Calculated properties

According to DFT (LDA), cubic MoNiSi (space group F-43m) (remark: another spin order may be lower) has a total magnetic moment of 1.05 μB per formula unit.
At the r2SCAN+U level, triclinic Ba4InPu3O12 (space group P-1) shows a total magnetic moment of 3.0 μB per formula unit.
At the DFT-r2SCAN level, tetragonal TiAu2Al (space group P4/mmm) shows a total magnetic moment of 1.09 μB per formula unit.
According to DFT-r2SCAN, Pt6Ga5Al (space group P-62m) has a total magnetic moment of 0.00 μB per formula unit.
At the DFT (LDA) level, monoclinic MnPt2Ni2 (space group C2/m) (remark: another spin order may be lower) shows a total magnetic moment of 3.69 μB per formula unit.
At the DFT-r2SCAN level, SrMgTiO4 (space group P2/c) shows a total magnetic moment of 0.00 μB per formula unit.
According to r2SCAN+rVV10, V2WTe6 (space group C2/m) has a total magnetic moment of 0.00 μB per formula unit.
At the DFT-r2SCAN level, cubic copper diselenide shows a total magnetic moment of 0.00 μB per formula unit.
At the DFT-r2SCAN level, hexagonal ScCu3Ga2 (space group P63/mmc) shows a total magnetic moment of 0.00 μB per formula unit.
At the DFT-r2SCAN level, monoclinic Sr6FeIr2O12 (space group C2/m) shows a total magnetic moment of 8.00 μB per formula unit.
At the DFT-r2SCAN level, hexagonal HfTiCr2Ge2 (space group P-62m) shows a total magnetic moment of 3.75 μB per formula unit.
At the r2SCAN+rVV10 level, tetragonal protactinium(V) fluoride (PaF5) (space group P4/nbm) shows a total magnetic moment of 0.00 μB per formula unit.